Simulation summary

Ba2PdPt2 [Immm] was studied in r2SCAN meta-GGA, where its elastic constant C11 equals 127 GPa, its elastic constant C12 equals 68.9 GPa, its elastic constant C13 equals 42.0 GPa, its elastic constant C22 equals 135 GPa, its elastic constant C23 equals 47.5 GPa and its elastic constant C33 equals 100 GPa.
Within r2SCAN meta-GGA, Sr2Y3Sn4 [P21/c] is found to have an elastic constant C44 of 34.9 GPa, an elastic constant C55 of 38.0 GPa, an elastic constant C66 of 45.1 GPa, an elastic constant C15 of -3.9 GPa, an elastic constant C25 of -0.1 GPa and an elastic constant C35 of -1.3 GPa.
V6Cr5Fe [Immm] was studied in r2SCAN meta-GGA, where its elastic constant C11 equals 205 GPa, its elastic constant C12 equals 56.8 GPa, its elastic constant C13 equals 124 GPa, its elastic constant C22 equals 274 GPa, its elastic constant C23 equals 59.7 GPa and its elastic constant C33 equals 208 GPa.
Within r2SCAN meta-GGA, Rb4LiZn3F12 [Im-3m] is found to have an elastic constant C11 of 88.2 GPa, an elastic constant C12 of 48.3 GPa and an elastic constant C44 of 40.6 GPa.
Within r2SCAN meta-GGA, Hf4NbC5 [I4/m] is found to have an elastic constant C16 of 10.0 GPa.
Within r²SCAN+rVV10, La4Sb2AsP [P2/m] is found to have an elastic constant C11 of 112 GPa, an elastic constant C12 of 34.9 GPa, an elastic constant C13 of 47.4 GPa, an elastic constant C22 of 112 GPa, an elastic constant C23 of 47.6 GPa and an elastic constant C33 of 102 GPa.
Within r2SCAN meta-GGA, La2AlSi [Amm2] is found to have an elastic constant C44 of 33.6 GPa, an elastic constant C55 of 25.8 GPa and an elastic constant C66 of 58.6 GPa.
BaCaMg2Sn2 [P-3m1] was studied in r2SCAN meta-GGA, where its elastic constant C11 equals 87.9 GPa, its elastic constant C12 equals 22.8 GPa, its elastic constant C13 equals 18.4 GPa, its elastic constant C33 equals 52.2 GPa, its elastic constant C44 equals 28.8 GPa and its elastic constant C14 equals 6.5 GPa.
svyatoslavite (CaAl2Si2O8) was studied in r2SCAN meta-GGA, where its elastic constant C11 equals 104 GPa, its elastic constant C12 equals 56.3 GPa, its elastic constant C13 equals 43.8 GPa, its elastic constant C22 equals 140 GPa, its elastic constant C23 equals 51.9 GPa and its elastic constant C33 equals 157 GPa.
GdPtP [P-6m2] was studied in r2SCAN meta-GGA, where its elastic constant C11 equals 244 GPa, its elastic constant C12 equals 149 GPa, its elastic constant C13 equals 79.2 GPa, its elastic constant C33 equals 163 GPa and its elastic constant C44 equals 53.7 GPa.
ZnGa2TeS3 [P1] was studied in r2SCAN meta-GGA, where its elastic constant C45 equals -2.5 GPa, its elastic constant C46 equals 1.2 GPa and its elastic constant C56 equals 2.7 GPa.
CoAu2F8 [P2_1/c] was studied in r²SCAN+U, where its elastic constant C46 equals 0.1 GPa.
Within r2SCAN meta-GGA, Nb2FeRuSb2 [Pm] is found to have an elastic constant C11 of 280 GPa, an elastic constant C12 of 126 GPa, an elastic constant C13 of 133 GPa, an elastic constant C22 of 277 GPa, an elastic constant C23 of 132 GPa and an elastic constant C33 of 275 GPa.
Within r²SCAN+rVV10, RbYMgTe3 [Cmcm] is found to have an elastic constant C11 of 54.0 GPa, an elastic constant C12 of 13.1 GPa, an elastic constant C13 of 12.0 GPa, an elastic constant C22 of 27.1 GPa, an elastic constant C23 of 7.8 GPa and an elastic constant C33 of 62.8 GPa.
Within r2SCAN meta-GGA, Zr3O3N2 [Cm] is found to have an elastic constant C46 of -0.3 GPa.
Al2Si2O5(OH)4 [Cc] was studied in r²SCAN+rVV10, where its elastic constant C44 equals 7.2 GPa, its elastic constant C55 equals 4.6 GPa, its elastic constant C66 equals 67.5 GPa, its elastic constant C15 equals 6.2 GPa, its elastic constant C25 equals 4.3 GPa and its elastic constant C35 equals 3.2 GPa.
NiNb2O6 [P1] was studied in r²SCAN+U, where its elastic constant C45 equals 15.4 GPa, its elastic constant C46 equals -11.4 GPa and its elastic constant C56 equals -2.5 GPa.
Within r²SCAN+U, Ba2Nd2Fe4O11 [Cmmm] is found to have an elastic constant C44 of 80.5 GPa, an elastic constant C55 of 118 GPa and an elastic constant C66 of 78.5 GPa.
Within r²SCAN+rVV10, Ba2MgSbAs [Cmc21] is found to have an elastic constant C11 of 76.0 GPa, an elastic constant C12 of 24.1 GPa, an elastic constant C13 of 22.6 GPa, an elastic constant C22 of 55.5 GPa, an elastic constant C23 of 27.3 GPa and an elastic constant C33 of 37.5 GPa.
Sc5TaC4 [C2/m] was studied in r2SCAN meta-GGA, where its elastic constant C11 equals 296 GPa, its elastic constant C12 equals 65.8 GPa, its elastic constant C13 equals 52.1 GPa, its elastic constant C22 equals 298 GPa, its elastic constant C23 equals 63.4 GPa and its elastic constant C33 equals 241 GPa.
TiMnP [Pnma] was studied in r2SCAN meta-GGA, where its elastic constant C44 equals 136 GPa, its elastic constant C55 equals 118 GPa and its elastic constant C66 equals 160 GPa.
MoN [Pnma] was studied in r2SCAN meta-GGA, where its elastic constant C11 equals 745 GPa, its elastic constant C12 equals 215 GPa, its elastic constant C13 equals 260 GPa, its elastic constant C22 equals 626 GPa, its elastic constant C23 equals 173 GPa and its elastic constant C33 equals 527 GPa.
C16H26Cu2N4O12 [P-1] was studied in r²SCAN+rVV10, where its elastic constant C44 equals 9.7 GPa, its elastic constant C55 equals 28.2 GPa, its elastic constant C66 equals 13.0 GPa, its elastic constant C14 equals 3.2 GPa, its elastic constant C15 equals 14.2 GPa and its elastic constant C16 equals -0.1 GPa.
TiZn7 [Fm-3m] was studied in r2SCAN meta-GGA, where its elastic constant C11 equals 122 GPa, its elastic constant C12 equals 84.2 GPa and its elastic constant C44 equals 50.5 GPa.